Calculated properties

PBE gives trigonal ZnSiCl6 (space group P3) a cell volume (24 atoms) of 573.8 Å³.
r2SCAN gives rhombohedral Y3ScO6 (space group R-3) a unit cell volume (hexagonal axes, 60 atoms) of 848.4 Å³.
SevenNet-l3i5 (machine-learned potential) predicts that tetragonal Mg3WPd12 (space group P4/mmm) has a conventional cell volume of 249.2 Å³ and a number of formula units Z of 1.
BEEF-vdW predicts that La2PtAl3 (space group R-3m) has a unit cell volume (hexagonal axes, 18 atoms) of 387.1 Å³.
r2SCAN gives rhombohedral Ag2PbWO6 (space group R3) a volume of the conventional unit cell (hexagonal axes) of 419.7 Å³ and a number of atoms in the cell of 30.
PET-OMAD-S (machine-learned potential) gives hexagonal HfZrN2 (space group P-6m2) a volume of the unit cell of 46.13 Å³ and a number of formula units Z of 1.
PET-OMat-S (machine-learned potential) predicts that monoclinic Sn2GeSi (space group Pm) has a unit cell volume of 347.3 Å³, a number of formula units Z of 3 and a volume per atom of 28.94 Å³.
PBE gives hexagonal YN (space group P-6m2) a unit-cell volume (2 atoms) of 29.73 Å³ and a volume per atom of 14.87 Å³.